Computed values

half-Heusler YbPdSb; r2SCAN; unscreened plasma energy of the conduction electrons 3.49 eV; first (lowest) plasmon energy 13.84 eV; solar absorptance of an opaque sample 61 %; daylight transmission at 10 nm thickness 51 %; average interband ε₂ between 800 and 2500 nm 5.9
ScMgPd2 (space group Fm-3m); r2SCAN; unscreened plasma energy of the conduction electrons 6.70 eV; first (lowest) plasmon energy 11.03 eV; plasmonic quality factor −ε1/ε2 at 633 nm 0.29; solar absorptance of an opaque sample 32 %; daylight transmission at 10 nm thickness 46 %; average interband ε₂ between 800 and 2500 nm 9.5
YMgCuAu (space group F-43m); r2SCAN; unscreened plasma energy of the conduction electrons 5.85 eV; first (lowest) plasmon energy 12.01 eV; plasmonic quality factor −ε1/ε2 at 633 nm 1.5; solar absorptance of an opaque sample 30 %; daylight transmission at 10 nm thickness 59 %; average interband ε₂ between 800 and 2500 nm 28
Zr2FeCo3 intermetallic (space group R-3m); r2SCAN; unscreened plasma energy of the conduction electrons 3.19 eV; minimum Drude plasma frequency over polarization directions 3.10 eV; first (lowest) plasmon energy 16.54 eV; solar absorptance of an opaque sample 39 %; daylight transmission at 10 nm thickness 15 %; hyperbolic window width 0.00 eV
SrMg6In2 (space group P4/mmm); r2SCAN; unscreened plasma energy of the conduction electrons 5.50 eV; minimum Drude plasma frequency over polarization directions 5.33 eV; first (lowest) plasmon energy 10.81 eV; plasmonic quality factor −ε1/ε2 at 633 nm 0.94; solar absorptance of an opaque sample 26 %; daylight transmission at 10 nm thickness 23 %
holmium nickel borocarbide (space group I4/mmm); r2SCAN; unscreened plasma energy of the conduction electrons 4.75 eV; minimum Drude plasma frequency over polarization directions 4.44 eV; first (lowest) plasmon energy 19.33 eV; solar absorptance of an opaque sample 45 %; daylight transmission at 10 nm thickness 26 %; hyperbolic window width 0.00 eV
TaAuZn2 (space group P4/mmm); r2SCAN; unscreened plasma energy of the conduction electrons 5.47 eV; minimum Drude plasma frequency over polarization directions 4.59 eV; first (lowest) plasmon energy 15.99 eV; plasmonic quality factor −ε1/ε2 at 633 nm 0.36; solar absorptance of an opaque sample 38 %; daylight transmission at 10 nm thickness 27 %
Sr2Pd3InSb4 (space group P-4m2); r2SCAN+rVV10; unscreened plasma energy of the conduction electrons 3.27 eV; minimum Drude plasma frequency over polarization directions 2.11 eV; first (lowest) plasmon energy 12.79 eV; solar absorptance of an opaque sample 50 %; daylight transmission at 10 nm thickness 36 %; hyperbolic window width 0.00 eV
iridium boride IrB3 (space group P-6m2); r2SCAN; unscreened plasma energy of the conduction electrons 7.13 eV; minimum Drude plasma frequency over polarization directions 5.25 eV; first (lowest) plasmon energy 2.72 eV; width of the transparent region above the plasmon frequency 0.00 eV; plasmonic quality factor −ε1/ε2 at 633 nm 0.63; solar absorptance of an opaque sample 42 %
Y2PTe (space group R3m); r2SCAN+rVV10; unscreened plasma energy of the conduction electrons 3.04 eV; minimum Drude plasma frequency over polarization directions 1.27 eV; first (lowest) plasmon energy 1.02 eV; interband absorption edge 1.15 eV; width of the transparent region above the plasmon frequency 0.13 eV; solar absorptance of an opaque sample 64 %
Y8GeSe3S3 (space group R-3m); r2SCAN; unscreened plasma energy of the conduction electrons 2.47 eV; minimum Drude plasma frequency over polarization directions 2.02 eV; first (lowest) plasmon energy 16.64 eV; plasmonic quality factor −ε1/ε2 at 633 nm 0.25; solar absorptance of an opaque sample 50 %; daylight transmission at 10 nm thickness 56 %
AgSn intermetallic (space group Cmcm); r2SCAN; unscreened plasma energy of the conduction electrons 7.56 eV; minimum Drude plasma frequency over polarization directions 7.25 eV; first (lowest) plasmon energy 10.96 eV; plasmonic quality factor −ε1/ε2 at 633 nm 1.0; solar absorptance of an opaque sample 22 %; daylight transmission at 10 nm thickness 18 %